1. MgHfPt2Sb2 (I-42d, #122), valence-band holes: HSE06 + spin-orbit coupling highest power factor over relaxation time (with a coefficient of at least 100 microvolt per K, 300 K) 2.3 ×10¹⁰ W/(m K² s), highest power factor over relaxation time (with a coefficient of at least 100 microvolt per K, 600 K) 13 ×10¹⁰ W/(m K² s), highest power factor over relaxation time (with a coefficient of at least 100 microvolt per K, 900 K) 27 ×10¹⁰ W/(m K² s)
2. Ba2PtAl (R3m), (11-20) surface, 8.9 Å film: hybrid DFT (HSE06) (remark: doubtful: it includes the strain energy of another functional's geometry) surface energy 0.45 J/m2
3. Pd4Cu (I4/mmm): DFT (r2SCAN) density 11.4 g/cm³
4. NiPdPtAl (I-4m2, #119): DFT (r2SCAN) electrons per atom (filled shells, Al 3p) 2.2, band centre from the Fermi level (filled shells, Al 3p) -4.38 eV